* orthorhombic MgSiN2 (Pna21): derived from HSE06, and from the study of doping limits (r2SCAN, against HSE06's band edges) energy difference between the n-type and p-type doping limits 4.05 eV
* HfSn9O20 (C2/m): derived from HSE06, and from the study of doping limits (r2SCAN, against HSE06's band edges) energy difference between the n-type and p-type doping limits 4.49 eV
* Zn3InAl5Se12 (C2): derived from HSE06, and from the study of doping limits (r2SCAN+rVV10, against HSE06's band edges) energy difference between the n-type and p-type doping limits 0.47 eV
* HfCaN$_{2}$ (R-3m, rhombohedral): derived from HSE06, and from the study of doping limits (r2SCAN, against HSE06's band edges) energy difference between the n-type and p-type doping limits 2.37 eV